Computed values

compound	space group	theory	result
V2PtSrO8	P-3m1	r²SCAN shifted to the HSE06 gap	refractive index at 589 nm (E ⊥ c) 2.23; real part of the refractive index for E ∥ c at 589 nm 2.19
RuLa2LiO6	P2_1/c	r²SCAN shifted to the HSE06 gap	principal index of refraction at λ = 589 nm with vibration direction 7° from c 2.41; refractive index for 589 nm light polarised at an angle of 42° to the a-axis 2.44; n (λ = 589 nm, E at 32° to b) 2.48
NbBiBaO6	P-31c	r²SCAN shifted to the HSE06 gap	refractive index at 589 nm (E ⊥ c) 2.23; real part of the refractive index for E ∥ c at 589 nm 2.00
SnMgCaF6	P312	r²SCAN shifted to the HSE06 gap	refractive index at 589 nm (E ⊥ c) 1.62; real part of the refractive index for E ∥ c at 589 nm 1.60
AlAgGe2O6	C2/c	r²SCAN shifted to the HSE06 gap	index of refraction for a-polarized light (589 nm) 1.72; index of refraction along b at a wavelength of 589 nm 1.74; n(589 nm, E ⊥ ab) 1.74
Pu2CeK3O9	Cm	r²SCAN shifted to the HSE06 gap	refractive index for 589 nm light polarised at an angle of 33° to the a-axis 2.27; index of refraction along b at a wavelength of 589 nm 2.68; principal index of refraction at λ = 589 nm with vibration direction 33° from c 3.04
Ag3UCl8	C222	r²SCAN+U shifted to the HSE06 gap	index of refraction for a-polarized light (589 nm) 2.01; index of refraction along b at a wavelength of 589 nm 1.98; real part of the refractive index for E ∥ c at 589 nm 2.08
ZrK2S4	Pbca	r²SCAN+rVV10 shifted to the HSE06 gap	index of refraction for a-polarized light (589 nm) 2.53; index of refraction along b at a wavelength of 589 nm 2.38; real part of the refractive index for E ∥ c at 589 nm 2.29
NpCrSrO6	P-31c	r²SCAN shifted to the HSE06 gap	refractive index at 589 nm (E ⊥ c) 2.31; real part of the refractive index for E ∥ c at 589 nm 2.02
C13H3BBr6F2N2S	P-1	r²SCAN+rVV10 shifted to the HSE06 gap	principal index of refraction at λ = 589 nm with vibration direction 29° from c 1.76; refractive index for 589 nm light polarised at an angle of 44° to the a-axis 2.35; n (λ = 589 nm, E at 34° to b) 5.53
FeCd2Na3O6	C2/m	r²SCAN+U shifted to the HSE06 gap	n(589 nm, E ⊥ ab) 2.55; index of refraction for a-polarized light (589 nm) 3.00; index of refraction along b at a wavelength of 589 nm 3.24
SrSO3	Pnma	r²SCAN shifted to the HSE06 gap	index of refraction for a-polarized light (589 nm) 1.73; index of refraction along b at a wavelength of 589 nm 1.79; real part of the refractive index for E ∥ c at 589 nm 1.77